First-principles data

At the r2SCAN level, a random alloy of AlN0.933As0.067 in #186 shows a mixing energy per atom (ΔE_mix) of 108.7 meV per atom, an Ω (regular solution model) of 3.494 eV per shared site, a density ρ of 3.40 g/cm3 and a relative volume deviation from Vegard's law of -0.3 %. At the r2SCAN+U level, a random alloy of YTi0.875Al0.125O3 in #62 shows a mixing energy per atom (ΔE_mix) of 6.7 meV per atom, an Ω (regular solution model) of 0.306 eV per shared site, a net spin magnetic moment per atom of 0.17 μ_B/atom, a density ρ of 5.28 g/cm3 and a relative volume deviation from Vegard's law of 0.3 %.